DFT results

At the r²SCAN+rVV10 with HSE06 band edges level, cubic BaSe(100) covered by scheelite ZrGeO4(001) shows a valence band step from the substrate to the film of -2.84 eV and a conduction band step from the substrate to the film of 0.314 eV. At the r²SCAN+rVV10 level, C12H11NO3 (P-1) shows a shortest H–N distance of 1.03 Å, a shortest C–H distance of 1.08 Å, a shortest C–O distance of 1.22 Å and a C–C nearest-neighbor distance of 1.33 Å. According to DFT-r2SCAN, trigonal Ga2Mo3VC2 (P3m1) (remark: metallic, and in good metals electrons carry most of the heat) has a κe (Wiedemann–Franz, 300 K) of 18 W/m-K, a B/G of 1.80, a longitudinal sound velocity of 6.50 km/s, a transverse sound velocity of 3.67 km/s, a mean acoustic wave velocity of 4.09 km/s, a Debye temperature θD of 519 K and a κ_min of 1.4 W/m-K. At the DFT-r2SCAN level, YPd7P2 (I4/mmm) shows an Y 4d partial density of states at the Fermi level per eV per Y atom of 0.24, a Pd 4d partial density of states at the Fermi level per eV per Pd atom of 0.30 and a P 3p partial density of states at the Fermi level per eV per P atom of 0.57. According to r²SCAN+rVV10, orthorhombic K3P11 (Pbcn) has a K RMS displacement per axis at 298 K of 0.186 Å and a P RMS displacement per axis at 298 K of 0.168 Å. According to DFT-r2SCAN, hexagonal Ir3WY2 (P63/mmc) has an imaginary dielectric function ε2 (interband only) at 0.5 eV of 53, an imaginary dielectric function ε2 (interband only) at 0.75 eV of 16, an imaginary dielectric function ε2 (interband only) at 1 eV of 18, an imaginary dielectric function ε2 (interband only) at 1.25 eV of 26, an imaginary dielectric function ε2 (interband only) at 1.5 eV of 28 and an imaginary dielectric function ε2 (interband only) at 2 eV of 22. According to DFT-r2SCAN, NdMgNi4 (F-43m) has a calculated density of 7.74 g/cm³, a formation energy ΔEcp relative to the most competing phases of -33 meV/atom and a D(EF) of 0.56 per eV per atom. At the HSE06+SOC level, electrons in Ca2BiSbO6 (R3) shows a (PF/τ)_max (300 K) of 11 ×10¹⁰ W/(m K² s), a (PF/τ)_max (600 K) of 31 ×10¹⁰ W/(m K² s) and a (PF/τ)_max (900 K) of 44 ×10¹⁰ W/(m K² s). According to DFT-HSE06, tetragonal VCu2MgTe4 (I-42m) (on the lattice of MgCu2SnTe4) has an electronic DOS in a window of about ±0.2 eV centered on the Fermi energy of 0.337 states/eV per atom, a degree of spin polarisation around EF of 85.65 % and a maximum site-projected spin moment of 2.078 μB. According to r²SCAN+rVV10, La3CTe (Pnma) has a DOS(EF) of 0.39 per eV per atom. At the r²SCAN+rVV10 level, monoclinic Bi5Ga3 (P2/m) shows a net magnetization of 0.00 μB per atom. At the r²SCAN+rVV10 level, orthorhombic SrZnO2(001)/monoclinic SrBiO3(011) shows a work of separation (WoS) of 1.01 J m⁻², a shortest nearest-neighbour distance across the interface of 2.35 Å and a potential step due to the interface dipole of 0.43 eV. According to r²SCAN+rVV10, monoclinic Ga5CuSe8 (C2) has a modulus of rigidity (G) of 28 GPa and an E-modulus of 71 GPa. At the DFT-r2SCAN level, the (0 0 1) surface plane of orthorhombic NbSr2Li3N4 (Pnnm) (top layer Li2SrN2, then Li2Sr2Nb2N4) shows an energy of the lowest unoccupied surface state below the CBM of 1.39 eV and a mean of the two principal surface stresses (tension positive) of 0.4 N/m. According to DFT-r2SCAN, Cu and V on each other's sites in ilmenite-type VCuO3 (R-3) (charge: 0) has a formation energy of a close antisite pair of 1.80 eV. According to DFT-r2SCAN, tetragonal In2ZnMg5 (I4/mmm) has an imaginary dielectric function ε2 (interband only) at 3 eV of 4.6 and an imaginary dielectric function ε2 (interband only) at 5 eV of 0.94. At the DFT-r2SCAN level, orthorhombic Pt3Pd2V3 (Immm) shows a DOS(EF) of 0.90 per eV per atom. According to DFT-r2SCAN, orthorhombic ZrCuKF7 (Cmcm) has a shortest Cu–F distance of 1.86 Å, a shortest Zr–F distance of 2.01 Å and a shortest K–F distance of 2.68 Å. According to DFT-r2SCAN, orthorhombic nickel digermanide (Cmce) has a superconducting gap Δ of 0.051 meV, a London penetration length of 44 nm, a coherence length of 2000 nm, an electronic heat capacity coefficient renormalised by electron-phonon coupling of 3.6 mJ/(K² mol of formula units), a N_↑(EF) + N_↓(EF) of 0.36 per eV per atom and a ħω_p of 5.3 eV. According to r²SCAN with HSE06 band edges, Te vacancy in CaTe3O8 (C2/c) (site 8f at 0.22 0.09 0.86, in the growth that favours it most) (remark: further charges may be stable) has an energy of defect formation with the Fermi level at the gap centre of 4.83 eV. According to PET-OMat-S (machine-learned potential), cubic NbHf3N (Pm-3m) (remark: without LO-TO splitting) has an ω_max(Γ) of 517 cm⁻¹. At the DFT-PBEsol level, tetragonal RhLaMgSi2 (I-4m2) shows a volume of 18.4 Å³ per atom. At the DFT-r2SCAN level, Ni2Sb3Te (Pm) shows a formation enthalpy of -0.20 eV atom⁻¹. According to DFT-r2SCAN, monoclinic VRbS2O8 (C2/m) has a maximum site-projected spin moment of 1.860 μB. At the DFT-r2SCAN level, monoclinic RbSb2O8P (C2/c) shows an average Bader volume of Rb of 25.9 Å3, an average Bader volume of Sb of 8.9 Å3, an average Bader volume of P of 2.7 Å3 and an average Bader volume of O of 15.0 Å3. At the r²SCAN and r²SCAN+rVV10 level, orthorhombic ZnCaSrAs2 (Cmc21) shows an ε(0) of 16.0. At the r²SCAN+rVV10 level, hexagonal Ti2AlC(0001)/monoclinic B4C(010) shows a shortest nearest-neighbour distance across the interface of 2.01 Å. At the PET-MAD-S 1.6 (machine-learned potential) level, Mg3Pt3Ge (R-3m) shows a C44 of 23.41 GPa, a ν_VRH of 0.404, a longitudinal wave speed cL in a polycrystal of 3.712 km/s, a polycrystalline transverse sound velocity of 1.493 km/s and an elastic Debye temperature θD of 195.5 K. At the DFT-r2SCAN level, tetragonal Cu2LuLaO2Se2 (P4mm) (+1% biaxial strain in the (100) plane) shows a lowest q = 0 optical phonon frequency ν_opt (minus sign if imaginary) of 42.55 cm⁻¹, a one-third of the trace of the high-frequency dielectric tensor of 7.298 and a long-wavelength index of refraction (isotropic average) of 2.702. At the r²SCAN+rVV10 with HSE06 band edges level, M'-type GdTaO4(001) with an α-W(110) overlayer, lattice match 4 (remark: this method failed a lab check: a barrier's change between two metals on one substrate; 4f levels left out) shows an electron Schottky barrier of 1.70 eV and a hole Schottky barrier of 3.90 eV. According to DFT-r2SCAN, tetragonal Ga4ZnAg3Ca2 (P-4m2) has a plasma frequency of 6.21 eV, a √⟨v_F²⟩ of 8.48 ×10⁵ m/s, a λ × ρ0 of 11.1 ×10⁻¹⁶ Ω m², a minimum plasma frequency of 5.48 eV, an ωp,max of 6.54 eV and a figure of merit ρλ along the optimal transport axis of 9.72 ×10⁻¹⁶ Ω m². According to DFT-r2SCAN, rhombohedral AlGa2Au4Ba (R-3m) has a number of electrons in occupied 5p states per Ba atom of 6.0, a band center ε_5p − EF of occupied Ba states of -13.77 eV, a number of electrons in occupied 5d states per Au atom of 9.6, a band center ε_5d − EF of occupied Au states of -5.14 eV, a number of electrons in occupied 4s states per Ga atom of 1.5 and a band center ε_4s − EF of occupied Ga states of -6.08 eV.